Calculated properties

Calculations on trigonal Ga₃PAsSb (P3m1, no. 156) with DFT-PBEsol yield a cell volume of 142.1 Å³ and a number of atoms in the cell of 6.
Calculations on monoclinic Rh₂Pt₈Ag (C2/m, no. 12) with DFT-r2SCAN yield a volume of the conventional unit cell of 334.4 Å³ and a number of formula units Z of 2.
With r2SCAN+SOC, we obtain for BaSnF6 (R-3m) a cell volume (hexagonal axes, 24 atoms) of 363.1 Å³.
With DFT-PBEsol, we obtain for B1 InN a conventional cell volume of 100.8 Å³, a number of formula units Z of 4 and a volume per atom of 12.60 Å³.
Calculations on Co2TeSe (P-6m2) with r2SCAN+rVV10 yield a unit cell volume of 68.20 Å³ and a number of formula units Z of 1.
With DFT-r2SCAN, we obtain for rhombohedral Pa₄NpO₁₀ (R3̄m, no. 166) a unit cell volume (hexagonal axes, 45 atoms) of 615.6 Å³ and a volume per atom of 13.68 Å³.
Calculations on HfTiC (C2/m) with DFT-PBEsol yield a conventional cell volume (12 atoms) of 174.8 Å³ and a volume per atom of 14.57 Å³.
With r2SCAN+rVV10, we obtain for tetragonal Sm₂Au₂Cd (P4/mbm, no. 127) a unit cell volume of 239.4 Å³, a number of formula units Z of 2 and a volume per atom of 23.94 Å³.
With DFT-r2SCAN, we obtain for monoclinic La₂Fe₂SiGe₃ (Pm, no. 6) a cell volume of 150.5 Å³ and a number of formula units Z of 1.
With DFT-PBEsol, we obtain for orthorhombic YCuAg (Cmcm, no. 63) a cell volume V of 228.3 Å³, a number of formula units Z of 4 and a volume per atom of 19.02 Å³.
With DFT-PBE, we obtain for trigonal Ir₂Pd₂GeSi (P3m1, no. 156) a unit cell volume of 91.13 Å³, a number of atoms in the cell of 6 and a volume per atom of 15.19 Å³.
With MACE-MPA-0 (machine-learned potential), we obtain for monoclinic NbMo₂CrN₄ (P2/m, no. 10) a cell volume V of 78.86 Å³, a number of atoms in the cell of 8 and a volume per atom of 9.857 Å³.